crystal	space group	method	remark	total spin moment [μB per formula unit]
alpha-SeO₂	-	r²SCAN	-	0.00
LaIrSbO6	P312	PBEsol	-	1.00
Nb₃S₄	P6₃/m, #176	r²SCAN+rVV10	-	0.00
Sm₂In₃Sn₃	Pmmm, #47	r²SCAN+rVV10	4f moments left out	0.00
L12 ScGa₃	-	r²SCAN	-	0.00
TeOF2	P21	r²SCAN+rVV10	-	0.00
Li₄FeN₂	Immm, #71	PBEsol	doubtful: this method may have relaxed the cell to another structure than the given one	1.25
K₂Ag₄S₃	C2/m, #12	r²SCAN+rVV10	-	0.00